Computed values

1. ScMgCsTe$_3$ in Cmcm, orthorhombic: r²SCAN+rVV10 cesium electric field gradient (V$_{zz}$) 4.62 ×10²¹ V/m², asymmetry parameter η of the Cs EFG tensor 0.07, Cs quadrupolar coupling magnitude 0.383 MHz, highest-frequency Cs NQR line 0.082 MHz, magnesium electric field gradient (V$_{zz}$) -0.67 ×10²¹ V/m², asymmetry parameter η of the Mg EFG tensor 0.28
2. Cu$_2$Zn$_{0.625}$Mg$_{0.375}$SiS$_4$ in Pmn2$_1$, orthorhombic, random solid solution: DFT-HSE06 calculated bandgap 2.8 eV
3. Ca3Mn2O7 in Cmc21: r²SCAN+U ρ$_{calc}$ 4.28 g/cm^3, formation energy with respect to competing phases 5 meV/atom
4. BaZnCm$_2$O$_5$ in I4/mcm, tetragonal: r²SCAN shifted to the HSE06 gap E$_{onset}$ (direct absorption, α = 1/μm) 4.83 eV, calculated absorption onset energy minus bandgap 0.35 eV, E$_{onset}$ (direct absorption, α = 10/μm) 5.03 eV, α$_{direct}$ at λ = 589 nm 0.00 per μm, maximum theoretical PV efficiency for a 0.5-micrometer-thick absorber (direct absorption only) 0.0 %
5. Hf$_5$Mg$_3$O$_{13}$ in R$\bar{3}$, rhombohedral: DFT-r2SCAN ρ$_{calc}$ 8.07 g/cm^3, formation energy with respect to competing phases 106 meV/atom, atomisation energy per atom 6.98 eV per atom
6. Zr2PtP in P21/m: DFT-r2SCAN bare intraband plasma frequency ħω_p 3.00 eV, minimum Drude plasma frequency over polarization directions 2.04 eV, first (lowest) plasmon energy 17.40 eV, solar-weighted absorptance of an optically thick sample 49 %, visible light transmittance of a 10 nm film 29 %, spectral width of the hyperbolic regime 0.00 eV
7. SrCsH$_2$F in P4/mmm, tetragonal, under 1.5 GPa: DFT-PBEsol V/N 21 Å^3/atom
8. LuOBr in P4/nmm: DFT-PBEsol lowest zone-center optical phonon frequency (negative if imaginary) 60.77 cm-1, mean phonon thermal conductivity κ$_{ph}$ at a temperature of 300 K 4.265 W/(m K), κ$_L$ perpendicular to c at 300 K 6.212 W/(m K), c-axis phonon thermal conductivity κ$_{ph}$ at T = 300 K 0.373 W/(m K), Tr(κ$_L$)/3 at 300 K with zero isotopic mass variance 4.290 W/(m K)
9. Th$_2$Bi$_2$O$_6$Se in Pnnm, orthorhombic: Meep, on r²SCAN with the gap of HSE06 polarization extinction ratio (PER) of the wire grid at 248 nm 45.3 dB, WGP transmission T (λ = 248 nm) 42 %
10. Pd$_6$YCa in P4/mmm, tetragonal: DFT-r2SCAN V/N 17 Å^3/atom
11. Y–O glass (40 at.% Y and 60 at.% O), Be-for-Y substitution, average over sites, Fermi level at the valence band maximum, relative to Be and Y metals, both hcp: DFT-r2SCAN (remark: the same calculation in HSE06 failed its lab check; a learned potential made the glass) ΔE$_f$ (charge state 0) 5.31 eV, ΔE$_f$ (charge state -1) 5.64 eV
12. CuPt-ordered In2AsP in R3m, As vacancy: r²SCAN+rVV10 with HSE06 band edges zero-phonon line (ZPL) for hole capture at q = 0 0.58 eV, E$_{rel}$ (h⁺ capture at q = 0) 0.32 eV, ⟨ħω⟩ (h⁺ capture, initial q = 0) 12 meV, lower-bound Huang-Rhys factor for capture of a hole by the defect with charge 0 26.4, classical NMP hole-capture barrier (initial charge state 0) 0.05 eV